Calculated properties

## CHfZr in P3m1, No. 156
HSE results
lowest optical phonon frequency at Γ (imaginary shown as negative): 156.7 cm^-1

## Ag2Br2HgTe in Cmc2_1, No. 36
r2SCAN+rVV10 results
crystal density: 6.97 g/cc
energy relative to competing phases: 33 meV atom⁻¹
atomisation energy per atom: 2.43 eV atom⁻¹

## B4Ge3K4Si16 in P-43n, No. 218
r²SCAN results
crystal density: 2.93 g/cc
energy relative to competing phases: 19 meV atom⁻¹
atomisation energy per atom: 4.31 eV atom⁻¹

## Ba2O6RhSb in Fm-3m, No. 225, recoil-free γ-ray resonance absorption by antimony-121
r²SCAN results
δ(Sb) relative to InSb: 8.52 mm/s
signed quadrupole coupling constant (QCC) of Sb: 0.00 mm/s

## CrF5Mn in C2/c, No. 15
r2SCAN+U results
d(log moment)/d(log volume): 0.02
bulk modulus −V(∂P/∂V): 86.3 GPa

## Mg5Zn2O7 in C2/m
r²SCAN results
crystal density: 4.60 g/cc
energy relative to competing phases: 25 meV atom⁻¹
atomisation energy per atom: 4.81 eV atom⁻¹

## I4/mmm La2BiO2(101) on Fm-3m HfO2(111)
r2SCAN+rVV10 with HSE06 band edges results
remark: this method failed a lab check: a barrier's change between two metals on one substrate
φBn: 0.490 eV
φBp: 4.94 eV

## AsBa8Br4P3 in R-3m, No. 166
r2SCAN+rVV10 results
mean atomic volume: 37.1 Å3/atom

## Cu2K2Te4Ti in C222, No. 21
r2SCAN+rVV10 results
E(VB) − E(VB−1): 0.64 eV

## titanium oxide sulfate in C2/c, No. 15, mobile electrons
HSE06 + spin-orbit coupling results
peak relaxation-time-normalized power factor at 300 K: 19 ×10¹⁰ W/(m K² s)
peak relaxation-time-normalized power factor at 600 K: 29 ×10¹⁰ W/(m K² s)
peak relaxation-time-normalized power factor at 900 K: 30 ×10¹⁰ W/(m K² s)

## CdHgSeTe in R3m, No. 160
GAM results
mean atomic volume: 35.6 Å3/atom

## ZnCoCr4O8 in F-43m, at 300 K
r2SCAN+U results
phonon thermal conductivity (κph): 47 W m⁻¹ K⁻¹
isotopically pure lattice thermal conductivity: 48 W m⁻¹ K⁻¹
lattice thermal conductivity including grain-boundary scattering (100 nm grains): 17 W m⁻¹ K⁻¹
lattice component of thermal diffusivity: 16 mm²/s
CV per unit volume: 2.90 MJ/(m³ K)
anharmonic phonon linewidth as a percentage of phonon frequency (weighted by heat capacity): 0.48

## Sn2As2Te5 in P-3m1
r2SCAN+rVV10 results
linear pressure coefficient of Eg: -95.7 meV/GPa
computed change in band gap per unit volumetric strain: 3.57 eV
bulk modulus −V(∂P/∂V): 37.3 GPa

## AuNb in Cmme, No. 67
r²SCAN results
plasma frequency: 6.17 eV
root-mean-square Fermi velocity: 6.32 ×10⁵ m/s
ρ·λ: 8.88 ×10⁻¹⁶ Ω m²
lowest Drude plasma frequency: 5.09 eV
Drude plasma energy (maximum over directions): 6.92 eV
ρλ along the most favorable axis: 6.45 ×10⁻¹⁶ Ω m²

## Bi2OS2 in P4/nmm, No. 129, O self-interstitial (O_i)
r2SCAN+rVV10 with HSE06 band edges results
transition level (0/4+) above Ev: 0.38 eV
transition level (0/4+) below Ec: 0.91 eV
transition level (2−/0) above Ev: 0.98 eV
transition level (2−/0) below Ec: 0.31 eV

## L12 Pd3Au in Pm-3m
optB88-vdW results
remark: doubtful
average electron speed at the Fermi level: 2.426 10⁵ m/s